First-principles data

| Crystal | Symmetry | Functional | Result |
|---|---|---|---|
| C17H11N5O2 | P-1 | DFT (r2SCAN) | r2SCAN gap without the coupling 1.64 eV |
| Ca4Au2Bi5 | P2/m | r²SCAN+rVV10 | absorption of a small sphere in water (400 to 700 nm) 30 μm²/μm³; absorption of a small sphere in water (700 to 1350 nm) 3.4 μm²/μm³ |
| SnRhY$_4$ | C2/c | DFT (r2SCAN) | field gradient Vzz (Rh) 7.97 ×10²¹ V/m²; field gradient's asymmetry (Rh) 0.40; field gradient Vzz (Sn) 14.0 ×10²¹ V/m²; field gradient's asymmetry (Sn) 0.12 |
| FeZnBi$_2$O$_6$ | R3 | r²SCAN+U shifted to the HSE06 gap | refractive index at long wavelengths 2.80; electronic permittivity 7.82; refractive index at 589 nm 2.61; birefringence at long wavelengths 0.442; birefringence at 589 nm 0.462; onset of direct absorption at 1 per μm 1.22 eV |